Simulation summary

1. La4AsP2Te (P2/m, monoclinic): r2SCAN+rVV10 elastic constant C44 59.2 GPa, elastic constant C55 59.1 GPa, elastic constant C66 43.5 GPa, elastic constant C15 -20.8 GPa, elastic constant C25 21.3 GPa, elastic constant C35 0.5 GPa
2. Ga2Ir2NiCrTi2 (P-4m2, tetragonal): r2SCAN formation energy per atom -0.66 eV per atom
3. Y3Fe6CoNi2 (R-3m): r2SCAN magnetization 0.99 T, spin polarization at the Fermi level -30 %
4. amorphous Sb24Ge14Te62: r2SCAN+rVV10 (remark: a learned potential made the glass; its conductivities tend to be high) Cahill–Pohl κ_min at room temperature 0.25 W/mK, high-temperature minimum thermal conductivity (Cahill model) 0.25 W/mK, longitudinal sound speed c_L 2.29 km/s, shear-wave velocity V_S 1.21 km/s